DFT-r2SCAN run on La₃Cu₄Zn₇ [C2/m, no. 12] finished: R(450 nm) = 61 %, R(550 nm) = 62 %, R(633 nm) = 65 %, R(650 nm) = 66 %
DFT-r2SCAN run on Pd₆Cu₂Ag [P6̄m2, no. 187] finished: R(450 nm) = 58 %, R(550 nm) = 62 %, R(633 nm) = 64 %, R(650 nm) = 65 %
DFT-r2SCAN run on Na₃B₂₀ [Cmmm, no. 65] finished: R(450 nm) = 19 %, R(550 nm) = 14 %, R(633 nm) = 10 %, R(650 nm) = 9 %
DFT-r2SCAN run on La₆AgAl₅ [Cmmm, no. 65] finished: R(450 nm) = 65 %, R(550 nm) = 56 %, R(633 nm) = 57 %, R(650 nm) = 58 %